Computed values

1. PtSn$_{2}$Sr$_{3}$ [Pnma]: r2SCAN cell volume (Z = 4) 790.8 Å³
2. AgCu$_{3}$Ru$_{2}$ [Amm2]: r2SCAN volume of the conventional unit cell 160.7 Å³, number of formula units Z 2
3. BGe [Iba2]: HSE06 unit cell volume 210.1 Å³, number of atoms in the cell 16
4. Bi$_{6}$Ga$_{5}$In$_{2}$P [R3m]: PET-OMAD-S (machine-learned potential) conventional cell volume (hexagonal axes) 1326 Å³, number of atoms in the cell 42